crystal	space group	functional	result
Sc3Rh2Si4	C2/m	r2SCAN	Rh-site Vzz 5.66 ×10²¹ V/m²; ηQ(Rh) 0.96
Cs3LaBi2Se6	C2/m	r2SCAN+rVV10	La-site Vzz 5.45 ×10²¹ V/m²; ηQ(La) 0.00; La quadrupolar coupling constant CQ (absolute value) 27.1 MHz; frequency of the uppermost La NQR line 5.81 MHz; Bi-site Vzz -2.53 ×10²¹ V/m²; ηQ(Bi) 0.06
Ni3Si	P63/mmc	r2SCAN	Ni-site Vzz -1.76 ×10²¹ V/m²; ηQ(Ni) 0.74; Ni quadrupolar coupling constant CQ (absolute value) 6.91 MHz; frequency of the uppermost Ni NQR line 3.76 MHz; Si-site Vzz -1.13 ×10²¹ V/m²; ηQ(Si) 0.00
Sr2Ni2Cu15	R-3m	r2SCAN	Sr-site Vzz 1.51 ×10²¹ V/m²; ηQ(Sr) 0.00; Sr quadrupolar coupling constant CQ (absolute value) 11.1 MHz; frequency of the uppermost Sr NQR line 1.85 MHz; Ni-site Vzz 1.44 ×10²¹ V/m²; ηQ(Ni) 0.00
CuInV4S8	I-4m2	r2SCAN	Cu-site Vzz 1.15 ×10²¹ V/m²; ηQ(Cu) 0.00; Cu quadrupolar coupling constant CQ (absolute value) 6.10 MHz; frequency of the uppermost Cu NQR line 3.05 MHz; In-site Vzz 1.81 ×10²¹ V/m²; ηQ(In) 0.00
Sc8Ag	I4/mmm	r2SCAN	Ag-site Vzz 7.48 ×10²¹ V/m²; ηQ(Ag) 0.00
Cs2LiTaSe4	Fddd	r2SCAN+rVV10	Cs-site Vzz 2.66 ×10²¹ V/m²; ηQ(Cs) 0.04; Cs quadrupolar coupling constant CQ (absolute value) 0.220 MHz; frequency of the uppermost Cs NQR line 0.047 MHz; Li-site Vzz -0.047 ×10²¹ V/m²; ηQ(Li) 0.35
Sc8Zr4In	C2/m	r2SCAN	In-site Vzz 12.3 ×10²¹ V/m²; ηQ(In) 0.57; In quadrupolar coupling constant CQ (absolute value) 230 MHz; frequency of the uppermost In NQR line 37.3 MHz
Ba2InCrTe5	Cmc21	r2SCAN+rVV10	In-site Vzz -8.57 ×10²¹ V/m²; ηQ(In) 0.95; In quadrupolar coupling constant CQ (absolute value) 160 MHz; frequency of the uppermost In NQR line 24.6 MHz; Cr-site Vzz -0.60 ×10²¹ V/m²; ηQ(Cr) 0.72
La8GaSb5	I-4	r2SCAN+rVV10	Ga-site Vzz 1.41 ×10²¹ V/m²; ηQ(Ga) 0.00; Ga quadrupolar coupling constant CQ (absolute value) 5.83 MHz; frequency of the uppermost Ga NQR line 2.92 MHz
CaYAl3O7	P21	r2SCAN	Ca-site Vzz -4.18 ×10²¹ V/m²; ηQ(Ca) 0.20; Ca quadrupolar coupling constant CQ (absolute value) 4.12 MHz; frequency of the uppermost Ca NQR line 0.880 MHz; Y-site Vzz -10.1 ×10²¹ V/m²; ηQ(Y) 0.16
GeB2S4	Cccm	r2SCAN	Ge-site Vzz 2.18 ×10²¹ V/m²; ηQ(Ge) 0.47; Ge quadrupolar coupling constant CQ (absolute value) 10.4 MHz; frequency of the uppermost Ge NQR line 1.69 MHz; B-site Vzz -0.057 ×10²¹ V/m²; ηQ(B) 0.83
KPb2(CO3)2F	P63/mmc	r2SCAN+rVV10	C-site Vzz 3.00 ×10²¹ V/m²; ηQ(C) 0.00; O-site Vzz 10.9 ×10²¹ V/m²; ηQ(O) 0.67; O quadrupolar coupling constant CQ (absolute value) 6.73 MHz; frequency of the uppermost O NQR line 1.88 MHz
Hg3Br5F	P-1	r2SCAN+rVV10	F-site Vzz 13.5 ×10²¹ V/m²; ηQ(F) 0.38
Li2Mn2As2H	I4/mmm	r2SCAN	Li-site Vzz -0.04 ×10²¹ V/m²; ηQ(Li) 0.00; Li quadrupolar coupling constant CQ (absolute value) 0.039 MHz; frequency of the uppermost Li NQR line 0.020 MHz; Mn-site Vzz -3.47 ×10²¹ V/m²; ηQ(Mn) 0.13
Hf2Ta4Al3C3	C2/c	r2SCAN	Hf-site Vzz 9.18 ×10²¹ V/m²; ηQ(Hf) 0.27; Hf quadrupolar coupling constant CQ (absolute value) 748 MHz; frequency of the uppermost Hf NQR line 159 MHz
Mg3Ga12Sn	P4/mmm	r2SCAN	Sn-site Vzz 9.35 ×10²¹ V/m²; ηQ(Sn) 0.00
Gd2Ti2O7	Fd-3m	r2SCAN	Gd-site Vzz -26.3 ×10²¹ V/m²; ηQ(Gd) 0.00; Gd quadrupolar coupling constant CQ (absolute value) 807 MHz; frequency of the uppermost Gd NQR line 403 MHz; Ti-site Vzz 3.68 ×10²¹ V/m²; ηQ(Ti) 0.00
KIr(HF2)F4	P1	r2SCAN	K-site Vzz -1.78 ×10²¹ V/m²; ηQ(K) 0.54; K quadrupolar coupling constant CQ (absolute value) 2.60 MHz; frequency of the uppermost K NQR line 1.36 MHz; H-site Vzz 0.83 ×10²¹ V/m²; ηQ(H) 0.37
Y2Rh4Zn2B	I4/mmm	r2SCAN	Y-site Vzz -4.81 ×10²¹ V/m²; ηQ(Y) 0.00; Rh-site Vzz 7.34 ×10²¹ V/m²; ηQ(Rh) 0.36; Zn-site Vzz 0.27 ×10²¹ V/m²; ηQ(Zn) 0.00
Rh5Pt12Ag	C2/m	r2SCAN	Ag-site Vzz 1.54 ×10²¹ V/m²; ηQ(Ag) 0.90
Mn3Ir	P63/mmc	r2SCAN	Mn-site Vzz 2.04 ×10²¹ V/m²; ηQ(Mn) 0.10; Mn quadrupolar coupling constant CQ (absolute value) 16.3 MHz; frequency of the uppermost Mn NQR line 4.87 MHz
CaAg3F12	R-3c	r2SCAN	Ag-site Vzz -15.0 ×10²¹ V/m²; ηQ(Ag) 0.22; Ca-site Vzz 1.31 ×10²¹ V/m²; ηQ(Ca) 0.00; Ca quadrupolar coupling constant CQ (absolute value) 1.30 MHz; frequency of the uppermost Ca NQR line 0.278 MHz
FeScO2Cl2	Pmm2	r2SCAN+U+rVV10	Fe-site Vzz 3.25 ×10²¹ V/m²; ηQ(Fe) 0.68; Sc-site Vzz -2.84 ×10²¹ V/m²; ηQ(Sc) 0.37; Sc quadrupolar coupling constant CQ (absolute value) 15.1 MHz; frequency of the uppermost Sc NQR line 3.19 MHz